Simulation summary

Within r2SCAN+rVV10, trigonal ordered CdSe₀.₈S₀.₂ (space group P3m1) is found to have a conventional cell volume (20 atoms) of 554.2 Å³. Within HSE, stannite SnCoCu₂S₄ is found to have a unit-cell volume of 319.5 Å³ and a number of formula units Z of 2.